Y3Co4Ge4 (Immm) / r2SCAN / electrons per atom (filled shells, Y 4d): 2.2 / band centre from the Fermi level (filled shells, Y 4d): -2.63 eV / electrons per atom (filled shells, Co 3d): 7.8 / band centre from the Fermi level (filled shells, Co 3d): -2.27 eV / electrons per atom (filled shells, Ge 4s): 1.4 / band centre from the Fermi level (filled shells, Ge 4s): -9.06 eV
ordered Rb0.5Na0.5AgSe (P-3m1, no. 164) / r²SCAN+rVV10 / electron mass (in the ab plane): 0.077 m_e / electron mass (along c): 0.29 m_e